Simulation summary

Ti2WAu [P4/mmm] | DFT (r2SCAN) | NN Ti–W separation: 2.71 Å | NN Ti–Au separation: 2.83 Å
ScMnIn5 [P4/mmm] | DFT (r2SCAN) | NN Mn–In separation: 2.78 Å | d_NN(In–In): 3.07 Å | NN Sc–In separation: 3.16 Å
Ba2SeS [I4_1/amd] | r2SCAN+rVV10 | NN Ba–S separation: 3.18 Å | NN Ba–Se separation: 3.25 Å
Ag3SbSe4 [Pmn2_1] | r2SCAN+rVV10 | NN Sb–Se separation: 2.52 Å | NN Ag–Se separation: 2.59 Å
layered perovskite Pr2Ti2O7 | DFT (r2SCAN) | NN Ti–O separation: 1.76 Å | NN Pr–O separation: 2.35 Å
Na5TcO6 [C2/m] | DFT (r2SCAN) | NN Tc–O separation: 1.87 Å | NN Na–O separation: 2.27 Å
Ti3MnFe4 [P4/mmm] | DFT (r2SCAN) | NN Mn–Fe separation: 2.54 Å | NN Ti–Fe separation: 2.62 Å
Zn3(PO4)2·8H2O [C2/m] | r2SCAN+rVV10 | NN H–O separation: 0.98 Å | NN P–O separation: 1.54 Å | NN Zn–O separation: 2.01 Å
Rb2WSCl5 [I4mm] | r2SCAN+U+rVV10 | NN W–S separation: 2.15 Å | NN W–Cl separation: 2.41 Å | NN Rb–Cl separation: 3.47 Å
TiFeRuGe [F-43m] | DFT (r2SCAN) | NN Fe–Ge separation: 2.56 Å | NN Ti–Fe separation: 2.56 Å | NN Ti–Ru separation: 2.56 Å
NbV4Mo3 [Pmmm] | DFT (r2SCAN) | NN V–Mo separation: 2.61 Å | NN Nb–V separation: 2.66 Å
Ca2Ag4In3 [P-3m1] | DFT (r2SCAN) | d_NN(Ag–Ag): 2.80 Å | NN Ag–In separation: 2.91 Å | NN Ca–Ag separation: 2.96 Å